Task: estimate the DFT-r2SCAN result for Y₃ZnSi₂ (#62).
Answer: unit cell volume 545.3 Å³ and number of formula units Z 4

Task: estimate the MACE-MPA-0 (machine-learned potential) result for HfZrAs₂S₂ (#44).
Answer: unit cell volume 232.1 Å³ and number of formula units Z 2

Q: What does DFT-r2SCAN give for Ca₂Hg₃Tl₃ (#229)?
A: The conventional cell volume is 841.0 Å³, the number of formula units Z is 4 and the volume per atom is 26.28 Å³.

Task: estimate the rev-vdW-DF2 result for ZrSSe (P3m1).
Answer: volume of the unit cell 72.06 Å³ and number of formula units Z 1

Task: estimate the SevenNet-l3i5 (machine-learned potential) result for MgZn2Si2GeP6 (Cm).
Answer: volume of the conventional unit cell 499.6 Å³ and number of formula units Z 2

Task: estimate the MACE-MPA-0 (machine-learned potential) result for Cr₂Rh₂C (#166).
Answer: unit-cell volume (hexagonal axes) 174.3 Å³, number of formula units Z 3 and volume per atom 11.62 Å³

Task: estimate the DFT-r2SCAN result for Ru₈SiGe₇ (#146).
Answer: unit-cell volume (hexagonal axes) 678.6 Å³ and number of atoms in the cell 48

Task: estimate the DFT-r2SCAN result for Ge₃As₄ (#159).
Answer: volume of the conventional unit cell 701.6 Å³, number of formula units Z 4 and volume per atom 25.06 Å³

Task: estimate the DFT-HSE06 result for MgLa₂VO₆ (#148).
Answer: volume of the unit cell (hexagonal axes, Z = 3) 354.4 Å³

Task: estimate the DFT-PBEsol result for yavapaiite-type BaGeP₂O₈.
Answer: cell volume 313.6 Å³ and number of formula units Z 2

Q: What does MACE-MPA-0 (machine-learned potential) give for L12 Pt₃Zn?
A: The volume of the conventional unit cell is 60.56 Å³ and the number of formula units Z is 1.

Task: estimate the PET-OMat-S (machine-learned potential) result for B8 AlP.
Answer: volume of the conventional unit cell 64.67 Å³ and number of formula units Z 2